| compound | symmetry | functional | result |
|---|---|---|---|
| Ir2Ga | C2/m | DFT (r2SCAN) | unit cell volume 170.6 Å³; number of atoms in the cell 12; volume per atom 14.22 Å³ |
| Cs2PuI5Cl | I4mm | r²SCAN+rVV10 | unit cell volume 784.1 Å³; number of atoms in the cell 18 |
| Ca2MnI6 | R-3 | r²SCAN+U+rVV10 | unit cell volume (hexagonal axes) 1029 Å³; number of formula units Z 3 |
| chalcopyrite LiInTe2 | - | r²SCAN+rVV10 | unit cell volume (16 atoms) 522.6 Å³ |
| CsCl-type CaHg | - | DFT (r2SCAN) | unit cell volume 53.27 Å³; number of atoms in the cell 2 |
| Mg6SnO8 | Fm-3m | r²SCAN-L | unit cell volume (60 atoms) 618.9 Å³; volume per atom 10.32 Å³ |
| Ti2S2SeTe | Cm | r²SCAN+rVV10 | unit cell volume 267.1 Å³; number of atoms in the cell 12; volume per atom 22.25 Å³ |
| CSe2 | P42/mnm | rVV10 | unit cell volume 176.4 Å³; number of atoms in the cell 6; volume per atom 29.40 Å³ |
| La3NiSn | P63/mmc | DFT (r2SCAN) | unit cell volume (10 atoms) 286.1 Å³; volume per atom 28.61 Å³ |
| ordered Mg0.5Zn0.5Se | R3m | DFT (r2SCAN) | unit cell volume (hexagonal axes) 293.2 Å³; number of atoms in the cell 12 |
| Rb2SeCl4IBr | I4mm | SCAN+rVV10 | unit cell volume 547.3 Å³; number of atoms in the cell 18 |
| ZrTiAg | I4mm | DFT (r2SCAN) | unit cell volume 114.9 Å³; number of formula units Z 2; volume per atom 19.15 Å³ |
| CaCH2S3Cl | C2/m | DFT (PBEsol) | unit cell volume (Z = 4) 603.2 Å³; volume per atom 18.85 Å³ |
| LaCoSn6 | P4/mmm | DFT (PBEsol) | unit cell volume (Z = 1) 204.8 Å³ |
| Zr8O13 | R-3 | MACE-MPA-0 (machine-learned potential) | unit cell volume (hexagonal axes) 917.3 Å³; number of atoms in the cell 63; volume per atom 14.56 Å³ |
| ordered Sn0.25Ge0.75 | R3m | DFT (PBEsol) | unit cell volume (hexagonal axes, 12 atoms) 309.2 Å³ |
| 4H-Ge | - | DFT (r2SCAN) | unit cell volume (8 atoms) 183.0 Å³; volume per atom 22.87 Å³ |
| Cs3Ca2F7 | I4/mmm | DFT (r2SCAN) | unit cell volume (24 atoms) 484.6 Å³ |
| rock-salt GaN | Fm-3m | MACE-MPA-0 (machine-learned potential) | unit cell volume (8 atoms) 77.55 Å³ |
| wurtzite AlAs | P63mc | DFT (PBEsol) | unit cell volume 91.85 Å³; number of formula units Z 2; volume per atom 22.96 Å³ |
| Ga4AlSb3As2 | Imm2 | DFT (r2SCAN) | unit cell volume 528.6 Å³; number of formula units Z 2 |
| Mg2HfTa6O11 | P-3m1 | DFT (r2SCAN) | unit cell volume (20 atoms) 241.6 Å³ |
| Rb2PbMgBr6 | C2/m | r²SCAN+rVV10 | unit cell volume 645.6 Å³; number of formula units Z 2 |
| Dy2AuAl6Si4 | R-3m | DFT (PBE) | unit cell volume (hexagonal axes) 770.6 Å³; number of formula units Z 3 |
| Co6PdPt3Ni4 | P1 | EAM (force field) | unit cell volume 167.3 Å³; number of atoms in the cell 14; volume per atom 11.95 Å³ |
| AgHg2InSe2S2 | Pc | PET-OMat-S (machine-learned potential) | unit cell volume (Z = 2) 446.6 Å³; volume per atom 27.91 Å³ |
| EuCu5Sn | P63/mmc | PBE+U | unit cell volume (28 atoms) 465.1 Å³ |
| beta′-YMg7 | - | DFT (r2SCAN) | unit cell volume (32 atoms) 767.7 Å³ |
| CsBrCl2 | R-3m | DFT (r2SCAN) | unit cell volume (hexagonal axes) 403.2 Å³; number of atoms in the cell 12 |
| CaNi4As2 | P42/mnm | DFT (r2SCAN) | unit cell volume 195.2 Å³; number of atoms in the cell 14; volume per atom 13.94 Å³ |
| SnGeSi | C2/m | r²SCAN+rVV10 | unit cell volume 302.4 Å³; number of formula units Z 4 |
| TiW2NbO8 | Imm2 | DFT (PBEsol) | unit cell volume 266.2 Å³; number of formula units Z 2 |